Calculated properties

Rh4Zn5Ge in C2/m
functional: r²SCAN
width of hyperbolic range: 0.00 eV
mean interband ε2 from 800 to 2500 nm: 30

LaNi2RhGa4 in R-3m
functional: r²SCAN
width of hyperbolic range: 0.00 eV
mean interband ε2 from 800 to 2500 nm: 35

Y8P3S4 in C2/m
functional: r²SCAN
width of hyperbolic range: 0.00 eV
mean interband ε2 from 800 to 2500 nm: 25

Ca4AgGa3 in Pmm2
functional: r²SCAN
width of hyperbolic range: 0.00 eV
mean interband ε2 from 800 to 2500 nm: 28

Ba2InZrO6 in P4/mmm
functional: r²SCAN
width of hyperbolic range: 0.00 eV
mean interband ε2 from 800 to 2500 nm: 3.2

Sr2IrSi3 in Fmmm
functional: r²SCAN
width of hyperbolic range: 0.04 eV
mean interband ε2 from 800 to 2500 nm: 28

Li4Pt2CdZn in P-4m2
functional: r²SCAN
width of hyperbolic range: 0.00 eV
mean interband ε2 from 800 to 2500 nm: 30

YAu8In2 in C2/m
functional: r²SCAN
width of hyperbolic range: 0.00 eV
mean interband ε2 from 800 to 2500 nm: 63

Y4SiPTe2 in P2/m
functional: r2SCAN+rVV10
width of hyperbolic range: 0.12 eV
mean interband ε2 from 800 to 2500 nm: 2.2

La2Au4Ge3Bi in P-4m2
functional: r²SCAN
width of hyperbolic range: 0.00 eV
mean interband ε2 from 800 to 2500 nm: 38

BaZn2Sn2 in I4/mmm
functional: r²SCAN
width of hyperbolic range: 0.33 eV
mean interband ε2 from 800 to 2500 nm: 26

Th7Os3 in P63mc
functional: r²SCAN
width of hyperbolic range: 0.00 eV
mean interband ε2 from 800 to 2500 nm: 74

HfCoBC in P4/nmm
functional: r²SCAN
width of hyperbolic range: 0.00 eV
mean interband ε2 from 800 to 2500 nm: 31

Y4Pd2In5 in P2/m
functional: r²SCAN
width of hyperbolic range: 0.00 eV
mean interband ε2 from 800 to 2500 nm: 39

SrMg10Ag2 in Fmmm
functional: r²SCAN
width of hyperbolic range: 0.00 eV
mean interband ε2 from 800 to 2500 nm: 48

SrNi2Si3 in Cmcm
functional: r²SCAN
width of hyperbolic range: 0.00 eV
mean interband ε2 from 800 to 2500 nm: 39

RhPd4In5 in P4/mmm
functional: r²SCAN
width of hyperbolic range: 0.00 eV
mean interband ε2 from 800 to 2500 nm: 17

CaYPd4Ge2 in P-6m2
functional: r²SCAN
width of hyperbolic range: 0.00 eV
mean interband ε2 from 800 to 2500 nm: 16

Pd9Au2Bi4 in P-3m1
functional: r²SCAN
width of hyperbolic range: 0.00 eV
mean interband ε2 from 800 to 2500 nm: 35

Y5Mg4Zn in P4/mmm
functional: r²SCAN
width of hyperbolic range: 0.00 eV
mean interband ε2 from 800 to 2500 nm: 23

Ca2NiIn2 in C2/m
functional: r²SCAN
width of hyperbolic range: 0.00 eV
mean interband ε2 from 800 to 2500 nm: 30

Ba2RhCu3Sb4 in P-4m2
functional: r²SCAN
width of hyperbolic range: 0.00 eV
mean interband ε2 from 800 to 2500 nm: 31

CaGa2Al6 in P4/mmm
functional: r²SCAN
width of hyperbolic range: 0.00 eV
mean interband ε2 from 800 to 2500 nm: 51

Y8Te4Se3S in R-3m
functional: r2SCAN+rVV10
width of hyperbolic range: 0.30 eV
mean interband ε2 from 800 to 2500 nm: 23

Zn2In2Ga in P4/mbm
functional: r²SCAN
width of hyperbolic range: 0.00 eV
mean interband ε2 from 800 to 2500 nm: 90

Ni2ZnGa2 in P4/mbm
functional: r²SCAN
width of hyperbolic range: 0.00 eV
mean interband ε2 from 800 to 2500 nm: 21

CaRh2In5 in Immm
functional: r²SCAN
width of hyperbolic range: 0.00 eV
mean interband ε2 from 800 to 2500 nm: 40

IrPdB in P21/m
functional: r²SCAN
width of hyperbolic range: 0.00 eV
mean interband ε2 from 800 to 2500 nm: 30

RbAu4In6 in P-6m2
functional: r²SCAN
width of hyperbolic range: 0.00 eV
mean interband ε2 from 800 to 2500 nm: 70

CaZn3Al2 in P6/mmm
functional: r²SCAN
width of hyperbolic range: 0.00 eV
mean interband ε2 from 800 to 2500 nm: 44

Ba2PtGa in R3m
functional: r2SCAN+rVV10
width of hyperbolic range: 0.00 eV
mean interband ε2 from 800 to 2500 nm: 25

Ba3Au4Ga2 in C2/m
functional: r²SCAN
width of hyperbolic range: 0.00 eV
mean interband ε2 from 800 to 2500 nm: 34